Calculated properties

MS1 run on PdNa2H6 in Fm-3m finished: cell volume V (36 atoms) = 384.7 Å³, volume per atom = 10.69 Å³
DFT (LDA) run on Sn4AgCo in P4/mmm finished: cell volume V (6 atoms) = 128.0 Å³, volume per atom = 21.34 Å³
HISS run on WRu3O8 in Immm finished: cell volume V = 253.6 Å³, number of atoms in the cell = 24
SevenNet-0 (machine-learned potential) run on Fe in I4/mmm (remark: doubtful) finished: cell volume V = 21.33 Å³, number of atoms in the cell = 2